When an O vacancy (V_O) in Ga2Na8O7 (space group P21/c) (Wyckoff position 4e at (0.04, 0.65, 0.61)) is calculated with r2SCAN with HSE06 band edges (remark: further charges may be stable), the emission FWHM at 300 K for electron capture in charge state +2 is 0.61 eV.

When O vacancy in KPa(AsO4)2 (space group P-3m1) (site 2d at 1/3 2/3 0.01) is calculated with r2SCAN with HSE06 band edges (remark: further charges may be stable; The perfect crystal gains by a distortion that a defect or a carrier set off in another calculation, so it is probably unstable at 0 K, and these numbers are for the undistorted form; Its formation energy is below zero at every Fermi level, so either the crystal takes up this defect in bulk, or a competing phase that would limit it isn't listed), the emission FWHM at 300 K for electron capture in charge state +1 is 0.79 eV.

When C substituting for N (C_N) in Ga2InN3 (space group Cmc21) (site at 0 0.19 0.59, multiplicity 4, Wyckoff letter a) is calculated with r2SCAN with HSE06 band edges, the emission FWHM at 300 K for electron capture in charge state 0 is 0.40 eV.

We ran DD-RSH-CAM on a Ti self-interstitial (Ti_i) in Ti2La2O7 (space group P21) and found that its luminescence band width at 300 K for capture of a hole by the defect with charge +3 is 0.81 eV.

When O vacancy in monoclinic HfO2 (space group P21/c) (site 4e at 0.43 0.17 0.66) is calculated with DFT-HSE06 (remark: further charges may be stable), the luminescence band width at 300 K for capture of a hole by the defect with charge +1 is 0.69 eV.

When F substituting for S (F_S) in Al2ZnS4 (space group Fd-3m) is calculated with r2SCAN with HSE06 band edges (remark: further charges may be stable), the luminescence band width at 300 K for capture of a hole by the defect with charge -1 is 0.66 eV.

We ran r2SCAN with HSE06 band edges on O substituting for F (O_F) in matlockite-type SrClF and found that its emission FWHM at 300 K for electron capture in charge state 0 is 0.67 eV.

We ran r2SCAN with HSE06 band edges on N substituting for O (N_O) in Ta2CdBa3O9 (space group P-3m1) (Wyckoff position 3e at (0.5, 0, 0)) (remark: further charges may be stable) and found that its emission FWHM at 300 K for electron capture in charge state 0 is 0.67 eV.

We ran r2SCAN with HSE06 band edges on a Zn vacancy (V_Zn) in AlGaZnO4 (space group Imma) and found that its emission FWHM at 300 K for electron capture in charge state -1 is 0.73 eV.

We ran r2SCAN+rVV10 with HSE06 band edges on As substituting for Te (As_Te) in CaTe2 (space group Pa-3) and found that its emission FWHM at 300 K for electron capture in charge state 0 is 0.41 eV.

When Ba on In's site in ZnInGaO4 (space group R3m) is calculated with DFT-HSE06 (remark: further charges may be stable), the emission FWHM at 300 K for electron capture in charge state 0 is 0.55 eV.

When Mn substituting for As (Mn_As) in PbAs2O6 (space group P-31m) is calculated with r2SCAN with HSE06 band edges (remark: further charges may be stable), the luminescence band width at 300 K for capture of a hole by the defect with charge -2 is 0.72 eV.

We ran r2SCAN with HSE06 band edges on N substituting for O (N_O) in anorthite (Al2CaSi2O8) (space group P-1) (crystallographic site 2i, (x, y, z) = (0.01, 0.07, 0.33)) and found that its emission FWHM at 300 K for electron capture in charge state 0 is 0.82 eV.

When N on O's site in Cs3LiTi7O16 (space group P1) (site 1a at 0.45 0.33 0.58) is calculated with r2SCAN with HSE06 band edges (remark: further charges may be stable), the emission FWHM at 300 K for electron capture in charge state 0 is 0.72 eV.

When Zr substituting for Ta (Zr_Ta) in B-Ta2O5 (space group C2/c) is calculated with r2SCAN with HSE06 band edges, the emission FWHM at 300 K for electron capture in charge state 0 is 0.68 eV.

We ran r2SCAN+rVV10 with HSE06 band edges on As on Se's site in orthorhombic Sb2Se3 (space group Pnma) (site 4c at 0.37 0.25 0.55) and found that its emission FWHM at 300 K for electron capture in charge state 0 is 0.31 eV.

We ran r2SCAN with HSE06 band edges on Bi vacancy in Zr2Pt2GaBi (space group I-42d) (remark: further charges may be stable) and found that its luminescence band width at 300 K for capture of a hole by the defect with charge -1 is 0.17 eV.

We ran r2SCAN+rVV10 with HSE06 band edges on a N vacancy (V_N) in hexagonal BN (remark: The perfect crystal gains by a distortion that a defect or a carrier set off in another calculation, so it is probably unstable at 0 K, and these numbers are for the undistorted form) and found that its luminescence band width at 300 K for capture of a hole by the defect with charge 0 is 0.58 eV.

We ran r2SCAN with HSE06 band edges on N substituting for O (N_O) in Bi6MgO16S2 (space group C2) (4c site (0.12, 0.68, 0.17)) and found that its emission FWHM at 300 K for electron capture in charge state 0 is 0.73 eV.

We ran r2SCAN with HSE06 band edges on Se substituting for Br (Se_Br) in Y3O4Br (space group Cmcm) and found that its emission FWHM at 300 K for electron capture in charge state 0 is 0.50 eV.

When Re substituting for Mo (Re_Mo) in MoSeS (space group P-3m1) is calculated with r2SCAN+rVV10 with HSE06 band edges, the luminescence band width at 300 K for capture of a hole by the defect with charge 0 is 0.19 eV.

When an Al antisite on the Na site (Al_Na) in Al6NaRb2F21 (space group C2) is calculated with r2SCAN with HSE06 band edges (remark: further charges may be stable; By its imaginary polar vibration the perfect crystal would distort at 0 K, and these numbers are for the undistorted form), the luminescence band width at 300 K for capture of a hole by the defect with charge 0 is 0.93 eV.

When O substituting for Te (O_Te) in pyrite-type MgTe2 is calculated with r2SCAN+rVV10 with HSE06 band edges, the emission FWHM at 300 K for electron capture in charge state -1 is 0.33 eV.

We ran r2SCAN with HSE06 band edges on a N self-interstitial (N_i) in BeLiN (space group P21/c) and found that its luminescence band width at 300 K for capture of a hole by the defect with charge -1 is 0.65 eV.

We ran r2SCAN+rVV10 with HSE06 band edges on a Se antisite on the Cd site (Se_Cd) in Cd4Te3Se (space group Pmm2) (site at 0 0 0, multiplicity 1, Wyckoff letter a) (remark: further charges may be stable) and found that its emission FWHM at 300 K for electron capture in charge state +1 is 0.39 eV.

We ran r2SCAN with HSE06 band edges on Zr substituting for La (Zr_La) in Cu2La2O2TeS (space group P4mm) (Wyckoff 1b, (x, y, z) = (0.5, 0.5, 0.27)) (remark: further charges may be stable) and found that its luminescence band width at 300 K for capture of a hole by the defect with charge 0 is 0.37 eV.

We ran r2SCAN with HSE06 band edges on Sb on Ge's site in PtIn6Ge2O9 (space group Fm-3m) and found that its luminescence band width at 300 K for capture of a hole by the defect with charge -1 is 0.48 eV.

When an Au vacancy (V_Au) in Au3SbS3 (space group R3c) is calculated with r2SCAN with HSE06 band edges, the emission FWHM at 300 K for electron capture in charge state 0 is 0.32 eV.

We ran r2SCAN with HSE06 band edges on S substituting for F (S_F) in Au2CsF7 (space group C2/c) (Wyckoff position 4e at (0, 0.68, 0.25)) and found that its luminescence band width at 300 K for capture of a hole by the defect with charge -1 is 0.41 eV.

When Al substituting for Ge (Al_Ge) in BaGe4O9 (space group P321) (site at 0 0 0, multiplicity 1, Wyckoff letter a) is calculated with DFT-HSE06 (remark: The perfect crystal gains by a distortion that a defect or a carrier set off in another calculation, so it is probably unstable at 0 K, and these numbers are for the undistorted form), the emission FWHM at 300 K for electron capture in charge state 0 is 0.75 eV.

When Co substituting for Sn (Co_Sn) in SnS2 (space group Fd-3m) is calculated with r2SCAN with HSE06 band edges (remark: further charges may be stable), the emission FWHM at 300 K for electron capture in charge state 0 is 0.28 eV.

When Cd on Na's site in Na2PtH6 (space group Fm-3m) is calculated with r2SCAN with HSE06 band edges (remark: further charges may be stable), the luminescence band width at 300 K for capture of a hole by the defect with charge 0 is 0.58 eV.